DFT results

Q: What does r2SCAN+rVV10 give for VMnFeMg (F-43m) (remark: doubtful)?
A: The unit-cell volume is 235.0 Å³, the number of atoms in the cell is 16 and the volume per atom is 14.68 Å³.

Task: estimate the PBE+D3(BJ) result for Nb$_3$MoS$_8$ (Cm).
Answer: volume of the unit cell (Z = 2) 433.4 Å³

Q: What does r2SCAN+U give for Rb$_3$NiO$_2$(O$_2$)$_2$ (C2)?
A: The unit cell volume (40 atoms) is 927.2 Å³ and the volume per atom is 23.18 Å³.

Q: What does PET-MAD-S 1.6 (machine-learned potential) give for Al3NP2 (P3m1)?
A: The cell volume (Z = 1) is 101.3 Å³.

Task: estimate the SG4 result for Ni4Sn3Sb (Cm).
Answer: unit cell volume (16 atoms) 267.1 Å³ and volume per atom 16.70 Å³

Q: What does DFT-r2SCAN give for ScGa$_3$Al$_2$ (P-3m1)?
A: The volume of the conventional unit cell (36 atoms) is 601.6 Å³ and the volume per atom is 16.71 Å³.

Q: What does MACE-MPA-0 (machine-learned potential) give for GeHfO3 (Amm2)?
A: The volume of the conventional unit cell (10 atoms) is 142.4 Å³.

Q: What does r2SCAN+rVV10 give for Ba$_6$RhN$_2$ (C2/m)?
A: The unit cell volume is 668.5 Å³ and the number of formula units Z is 2.

Task: estimate the DFT-r2SCAN result for WRuO$_4$ (P-42$_1$m).
Answer: unit cell volume 129.9 Å³ and number of atoms in the cell 12

Task: estimate the MACE-MPA-0 (machine-learned potential) result for Ca3MnC4 (C2/m).
Answer: unit cell volume (16 atoms) 258.9 Å³

Task: estimate the DFT-PBEsol result for CsNa$_2$CuO$_2$ (I4/mmm).
Answer: volume of the unit cell 209.7 Å³ and number of formula units Z 2

Q: What does DFT (LDA) give for Sc$_2$Ge$_2$Se$_5$ (P-3m1)?
A: The unit cell volume is 197.6 Å³ and the number of atoms in the cell is 9.

Q: What does BLYP+D3 give for antifluorite Ca$_2$Sn?
A: The unit cell volume (12 atoms) is 414.4 Å³ and the volume per atom is 34.54 Å³.

Task: estimate the DFT-PBEsol result for Nb$_3$Ru (Cmcm).
Answer: unit cell volume 260.7 Å³, number of formula units Z 4 and volume per atom 16.29 Å³

Q: What does HISS give for LuTaN$_2$ (P6$_3$/mmc)?
A: The cell volume V (8 atoms) is 91.45 Å³.

Q: What does DFT-r2SCAN give for Cd2Hg2ZnS5 (Imm2)?
A: The unit cell volume is 487.3 Å³, the number of formula units Z is 2 and the volume per atom is 24.36 Å³.

Task: estimate the DFT-r2SCAN result for MgCd$_3$Hf$_4$Pt$_6$ (Pm).
Answer: volume of the conventional unit cell 265.6 Å³, number of formula units Z 1 and volume per atom 18.97 Å³

Q: What does DFT-r2SCAN give for Ru$_5$ZnAl$_7$ (P-1)?
A: The cell volume is 350.2 Å³ and the number of formula units Z is 2.

Q: What does MACE-MPA-0 (machine-learned potential) give for Mg$_3$Al$_3$Si$_2$TaO$_{14}$ (P321)?
A: The unit cell volume is 251.9 Å³, the number of atoms in the cell is 23 and the volume per atom is 10.95 Å³.

Q: What does DFT (LDA) give for Ta$_4$AlGe (I422)?
A: The cell volume (Z = 2) is 195.0 Å³ and the volume per atom is 16.25 Å³.

Q: What does DFT-r2SCAN give for Sc$_{10}$RuSn$_5$N (Cm)?
A: The unit cell volume is 718.1 Å³, the number of atoms in the cell is 34 and the volume per atom is 21.12 Å³.

Q: What does r2SCAN+rVV10 give for InAsTe$_3$ (P2$_1$/c)?
A: The unit cell volume is 712.0 Å³ and the number of formula units Z is 4.

Task: estimate the DFT-PBEsol result for delafossite ScAgO2 (R-3m).
Answer: unit cell volume (hexagonal axes) 162.5 Å³, number of atoms in the cell 12 and volume per atom 13.54 Å³

Q: What does DFT-r2SCAN give for CaB$_6$ (Pm-3m)?
A: The unit cell volume (7 atoms) is 70.91 Å³.